Q: What does DFT (r2SCAN) give for Ti₆MoFe [Pm3̄]?
A: The density of states within about 0.4 eV of the Fermi level is 1.643 states/eV per atom.

Task: estimate the DFT (r2SCAN) result for La₂AgZn₂ [P4/mbm].
Answer: width of hyperbolic range 0.00 eV and mean interband ε2 from 800 to 2500 nm 59

Task: estimate the OFR2 result for CoPtZrSi₂ [F222].
Answer: density of states within about 0.4 eV of the Fermi level 0.588 states/eV per atom

Task: estimate the r²SCAN+rVV10 result for AgW₂O₂F₉ [P2/c].
Answer: bulk modulus 25 GPa